{"compound": "orthorhombic AgCoSeCl", "space_group": "I212121", "method": "r2SCANh", "largest atomic moment [μB]": 2.48, "magnetisation [T]": 0.00, "lead of parallel spins over the best other order [meV per magnetic atom]": -47}
{"compound": "orthorhombic LaYSeS2", "space_group": "Cmc21", "method": "r2SCAN+rVV10", "energy of formation [eV/atom]": -2.44}
{"compound": "orthorhombic LuPa2Sc2Pt5", "space_group": "Cmcm", "method": "r²SCAN", "density [g/cm³]": 13.73, "energy above competing phases [meV/atom]": 31, "cohesive energy [eV/atom]": 6.55, "states at Fermi level [per eV per atom]": 0.85}
{"compound": "tetragonal KMnAuCl6", "space_group": "I-4", "method": "r2SCAN+U", "net moment [μB/atom]": 0.00}
{"compound": "tetragonal BaHCl", "space_group": "P4/nmm", "method": "the Bethe-Salpeter equation (on r2SCAN's bands)", "binding energy of the lowest singlet exciton by the Bethe-Salpeter equation [eV]": 0.510, "height of the first bright exciton above the lowest singlet [meV]": 444, "height of the lowest singlet exciton above the lowest triplet [meV]": 121.0}
{"compound": "delafossite CuGaO2", "system": "P = 10 GPa", "method": "vdW-DF-cx", "lowest optical phonon at the zone centre (negative if imaginary) [cm⁻¹]": 107.6}
{"compound": "CsCrCl3", "space_group": "I4/mcm", "method": "r2SCAN+U", "density [g/cm³]": 3.59, "energy above competing phases [meV/atom]": 16}
{"compound": "AgCu2AuSn2", "space_group": "I4mm", "method": "PBEsol", "lattice constant a [Å]": 4.114, "lattice constant c [Å]": 12.62, "density [g/cm³]": 10.41, "mean distance to the nearest neighbour [Å]": 2.670, "shortest distance between two atoms [Å]": 2.626}